First-principles data

r2SCAN+rVV10 gives Cd(0001) [P6₃/mmc]/Bi₂Te₃(0001) [R-3m] (remark: this method failed a lab check: work of separation) a work of separation of 0.458 J/m2.
r2SCAN+rVV10 gives Os(0001) deposited on TiSi₂(010) (C54 type) (remark: this method failed its lab check) a work of separation of 4.21 J/m2, a work of adhesion (lesser of the work of separation and twice the metal surface energy) of 4.21 J/m2 and a wetting angle θ of 81 deg.
r2SCAN+rVV10 gives Fm-3m HfO2(111) on P42/mnm TiO2(100) a work of separation of 1.64 J/m2, a shortest interatomic distance across the interface of 1.79 angstrom and an interface dipole (ID) of -0.66 eV.
r2SCAN+rVV10 gives R-3m Sb(0001) on R-3c Ti2O3(0001) a work of separation of 1.29 J/m2, a shortest interatomic distance across the interface of 2.77 angstrom and a work function difference (Sb minus Ti₂O₃) of 0.95 eV.
r2SCAN+rVV10 predicts that Pt(100) [Fm-3m]/CaGa₄O₇(110) [C2/c], coincidence cell 2 (remark: this method failed a lab check: work of separation) has a work of separation of 1.78 J/m2.
r2SCAN+rVV10 gives WB(001) [I4₁/amd]/Hf₅Te₄(110) [I4/m] a work of separation of 1.90 J/m2, a shortest interatomic distance across the interface of 2.47 angstrom and a work function difference (WB minus Hf₅Te₄) of 1.13 eV.
r2SCAN+rVV10 gives SrPd₅(10-10) [P6/mmm]/TaB(010) [Cmcm] a work of separation of 5.45 J/m2, a shortest interatomic distance across the interface of 2.32 angstrom and a work function difference (SrPd₅ minus TaB) of 0.881 eV.
r2SCAN+rVV10 gives Sb₂S₃(100) [Pnma]/TlF(100) [Pbcm] a work of separation of 0.24 J/m2, a shortest interatomic distance across the interface of 3.40 angstrom and an interface dipole (ID) of 0.05 eV.
r2SCAN+rVV10 gives PdCoO₂(01-12) [R-3m]/Li₂PdO₂(001) [Immm] (remark: this method failed a lab check: work of separation) a work of separation of 0.85 J/m2.
r2SCAN+rVV10 gives Ti₃Al(10-10) [P6₃/mmc]/BAs(110) [F-43m] (remark: this method failed a lab check: work of separation) a work of separation of 3.26 J/m2.
r2SCAN+rVV10 gives Pd(111) [Fm-3m]/WTe₂(001) [Pmn2₁] a work of separation of 1.61 J/m2, a shortest interatomic distance across the interface of 2.59 angstrom and a work function difference (Pd minus WTe₂) of 0.726 eV.
r2SCAN+rVV10 gives TiSe₂(0001) [P-3m1]/K(111) [Im-3m] a work of separation of 1.21 J/m2, a shortest interatomic distance across the interface of 3.02 angstrom and a work function difference (TiSe₂ minus K) of 3.33 eV.
r2SCAN+rVV10 predicts that TiC(100) [Fm-3m]/TaN(100) [Fm-3m] has a work of separation of 4.50 J/m2, a shortest interatomic distance across the interface of 2.16 angstrom and a work function difference (TiC minus TaN) of 1.42 eV.
r2SCAN+rVV10 predicts that ZnSe(110) [F-43m]/SrTiO₃(110) [Pm-3m], coincidence cell 4 has a work of separation of 0.439 J/m2, a shortest interatomic distance across the interface of 2.00 angstrom and an interface dipole (ID) of 1.06 eV.
r2SCAN+rVV10 gives F-43m SiGe(110) on R-3m Bi2Te3(0001) a work of separation of 0.61 J/m2 and a shortest interatomic distance across the interface of 2.59 angstrom.
r2SCAN+rVV10 gives HfB₂(10-11) [P6/mmm]/PbSe(110) [Fm-3m] (remark: this method failed a lab check: work of separation) a work of separation of 1.66 J/m2.